| Compound | Symmetry | System | Functional | Result |
|---|---|---|---|---|
| MnFe3Co2Ni2 | Amm2 | at 15 GPa | GGA-PBEsol | volume 10 Å³ per atom |
| Ni3CuZn4 | P4/mmm | - | r²SCAN | energy of formation -0.2 eV per atom |
| quadruple perovskite GdCu3Mn4O12 | - | - | r2SCAN+U | reflectance (450 nm) 29 %; reflectance (550 nm) 22 %; reflectance (633 nm) 22 %; reflectance (650 nm) 23 % |
| Re2CoGa | F-43m | - | GGA-PBEsol | net moment 0.4 μB per atom |
| Cs2AlP3O10 | P2_1/c | - | r²SCAN | field gradient Vzz (Al) 0.39 ×10²¹ V/m²; field gradient's asymmetry (Al) 0.78; quadrupole coupling size (Al) 1.37 MHz; highest NQR line (Al) 0.377 MHz |
| KMnClF2 | P4/mmm | - | HSE | sizes of the largest moments within atomic spheres (Mn) 4.24 μB |
| Ti2Pd6Pt | C2/m | - | r²SCAN | absorption of a small sphere in water (400 to 700 nm) 7.5 μm²/μm³; absorption of a small sphere in water (700 to 1350 nm) 3.2 μm²/μm³ |
| NaAgPdCl6 | P4_2nm | - | HSE | calculated least direct gap 1.34 eV; calculated band gap with spin-orbit coupling 1.31 eV |